ScTiP (P4/nmm); PBEsol+DMFT; linear specific heat coefficient γ 8.835 mJ/(mol K²)